Simulation summary

| crystal | space group | system | functional | remark | result |
|---|---|---|---|---|---|
| rhombohedral LuTe2Tl | R-3m, No. 166 | Te interstitial | r²SCAN+rVV10 with HSE06 band edges | - | (0/-1) defect level above the top of the valence band 0.59 eV; (0/-1) defect level below the bottom of the conduction band 0.37 eV; (-1/-2) defect level above the top of the valence band 0.67 eV; (-1/-2) defect level below the bottom of the conduction band 0.29 eV |
| stannite copper cadmium tin sulfide | - | Cu-on-Cd antisite | r²SCAN with HSE06 band edges | - | (0/-1) defect level above the top of the valence band 0.12 eV; (0/-1) defect level below the bottom of the conduction band 0.95 eV |
| C18H18Br2N2 | P21/c | S on N's site | hybrid DFT (HSE06) | - | (+1/0) defect level above the top of the valence band 1.41 eV; (+1/0) defect level below the bottom of the conduction band 2.74 eV; (0/-1) defect level above the top of the valence band 4.11 eV; (0/-1) defect level below the bottom of the conduction band 0.05 eV |
| orthorhombic Ba2Bi2Zn | Ibam, No. 72 | Zn-on-Ba antisite | r²SCAN+rVV10 with HSE06 band edges | further charges may be stable | (0/-2) defect level above the top of the valence band 0.19 eV; (0/-2) defect level below the bottom of the conduction band 0.36 eV |
| monoclinic Ge2SSe | P21/m, No. 11 | F at the Se position | r²SCAN+rVV10 with HSE06 band edges | - | (+1/-1) defect level above the top of the valence band 0.94 eV; (+1/-1) defect level below the bottom of the conduction band 0.60 eV |
| tetragonal Cd2MgTe4Zn | I-4, No. 82 | Li at the Cd position, site 2c at 0 0.5 0.25 | r²SCAN+rVV10 with HSE06 band edges | - | (0/-1) defect level above the top of the valence band 0.10 eV; (0/-1) defect level below the bottom of the conduction band 2.04 eV |
| monoclinic CdCuGaS3 | Cm, No. 8 | Mg at the Cu position | r²SCAN with HSE06 band edges | - | (+1/0) defect level above the top of the valence band 1.39 eV; (+1/0) defect level below the bottom of the conduction band 0.02 eV |
| Y2Mo3O12 | P-421m | Mg on Y's site | r²SCAN with HSE06 band edges | - | (0/-1) defect level above the top of the valence band 1.39 eV; (0/-1) defect level below the bottom of the conduction band 3.63 eV |
| rhombohedral KPt2S3 | R-3m, No. 166 | H in an interstitial position | r²SCAN with HSE06 band edges | - | (+1/0) defect level above the top of the valence band 1.02 eV; (+1/0) defect level below the bottom of the conduction band 1.10 eV; (0/-1) defect level above the top of the valence band 1.60 eV; (0/-1) defect level below the bottom of the conduction band 0.51 eV |
| tetragonal Ba2GeS10Sb4 | P42/mbc, No. 135 | Sb monovacancy, site 8h at 0.13 0.41 0 | hybrid DFT (HSE06) | further charges may be stable | (+1/-1) defect level above the top of the valence band 1.04 eV; (+1/-1) defect level below the bottom of the conduction band 0.82 eV; (-1/-3) defect level above the top of the valence band 1.19 eV; (-1/-3) defect level below the bottom of the conduction band 0.67 eV |
| calcite-type indium borate | - | O monovacancy | hybrid DFT (HSE06) | - | (+2/0) defect level above the top of the valence band 2.86 eV; (+2/0) defect level below the bottom of the conduction band 1.85 eV |
| zircon-type hafnium silicate | - | F in an interstitial position | DD-RSH-CAM | - | (+3/+2) defect level above the top of the valence band 0.42 eV; (+3/+2) defect level below the bottom of the conduction band 8.50 eV; (+2/+1) defect level above the top of the valence band 1.86 eV; (+2/+1) defect level below the bottom of the conduction band 7.06 eV; (+1/-1) defect level above the top of the valence band 3.43 eV; (+1/-1) defect level below the bottom of the conduction band 5.48 eV |
| orthorhombic tin monoxide | Pmn21, No. 31 | In at the Sn position | hybrid DFT (HSE06) | - | (+1/0) defect level above the top of the valence band 0.20 eV; (+1/0) defect level below the bottom of the conduction band 1.88 eV; (0/-1) defect level above the top of the valence band 0.84 eV; (0/-1) defect level below the bottom of the conduction band 1.24 eV |
| orthorhombic CaGeMg | Pnma, No. 62 | Li at the Mg position | DD-RSH-CAM | - | (0/-1) defect level above the top of the valence band 0.00 eV; (0/-1) defect level below the bottom of the conduction band 0.19 eV |
| orthorhombic BaN8OSi6 | Imm2, No. 44 | C at the N position, site 4d at 0 0.31 0.81 | r²SCAN with HSE06 band edges | further charges may be stable | (0/-1) defect level above the top of the valence band 1.81 eV; (0/-1) defect level below the bottom of the conduction band 3.81 eV |
| tetragonal Ba2FInO3 | P4/nmm, No. 129 | F monovacancy | r²SCAN with HSE06 band edges | further charges may be stable | (+1/0) defect level above the top of the valence band 2.66 eV; (+1/0) defect level below the bottom of the conduction band 0.96 eV; (0/-1) defect level above the top of the valence band 3.28 eV; (0/-1) defect level below the bottom of the conduction band 0.34 eV |